1. InAgSiS4 in I-4: DFT-r2SCAN powder SHG coefficient 24.0 pm/V, d_max for E(2ω) ∥ E(ω) 32.8 pm/V, Miller's rule coefficient Δ 0.279 pm/V
2. PtRuZr2Sb2 in I-42d: DFT-r2SCAN powder SHG coefficient 42.5 pm/V, d_max for E(2ω) ∥ E(ω) 58.0 pm/V, Miller's rule coefficient Δ 0.012 pm/V